DFT results

With r2SCAN, we obtain for rhombohedral Li₇Ba₂Pd [R3m] a volume of the unit cell (hexagonal axes) of 841.2 Å³ and a number of formula units Z of 3.
Calculations on tetragonal ordered Sn₀.₂₅Si₀.₇₅ [P-4m2] with LDA yield a volume of the unit cell (4 atoms) of 91.04 Å³.